SevenNet-0 (machine-learned potential) predicts that K2CuAgHf2O6 (Amm2) has a volume of the unit cell (24 atoms) of 402.6 Å³.
PBEsol predicts that VFe2Pt3 (P4/mmm) has a unit cell volume (6 atoms) of 81.02 Å³.
r2SCAN predicts that Lu2Ni2Hg (Cmmm) has a unit-cell volume (Z = 2) of 186.9 Å³ and a volume per atom of 18.69 Å³.
PBE+D3(BJ) predicts that W3MoS4Se4 (P-6m2) has a conventional cell volume (12 atoms) of 222.7 Å³.
r2SCAN gives In3Ga2P2As3 (Cm) a conventional cell volume of 499.4 Å³, a number of atoms in the cell of 20 and a volume per atom of 24.97 Å³.
MACE-MPA-0 (machine-learned potential) predicts that Mg5ZnSSe2Te3 (Pm) has a unit cell volume of 350.8 Å³ and a number of formula units Z of 1.
r2SCAN predicts that FeNiSb4 (P2/m) has a unit-cell volume (6 atoms) of 124.9 Å³.
SevenNet-l3i5 (machine-learned potential) gives MgCd2ZnSe4 (P3m1) a unit cell volume (8 atoms) of 221.4 Å³.
PET-MAD-S 1.6 (machine-learned potential) predicts that MgTi2CuZn2CdSi2 (Amm2) has a conventional cell volume of 282.2 Å³, a number of formula units Z of 2 and a volume per atom of 15.68 Å³.
r2SCAN predicts that Cu4Zn5Al (P4/m) has a volume of the unit cell of 127.9 Å³ and a number of formula units Z of 1.
SevenNet-l3i5 (machine-learned potential) gives LiLaTa2O6 (P4/mmm) a volume of the conventional unit cell (10 atoms) of 131.5 Å³.
PBEsol gives InAl4P5 (Cm) a cell volume of 426.6 Å³, a number of atoms in the cell of 20 and a volume per atom of 21.33 Å³.
PBE gives TiAg (Pm-3m) a unit cell volume of 35.37 Å³ and a number of atoms in the cell of 2.
r2SCAN predicts that Fe3Pd4Cu (P4/mmm) has a volume of the unit cell of 108.7 Å³ and a number of formula units Z of 1.
PET-OMat-S+D3(BJ) (machine-learned potential) predicts that monoclinic benzene (C6H6) (P21/c) has a volume of the unit cell of 222.1 Å³ and a number of formula units Z of 2.
PBEsol gives Nb6RhAu (Pm-3) a volume of the unit cell of 135.6 Å³, a number of formula units Z of 1 and a volume per atom of 16.95 Å³.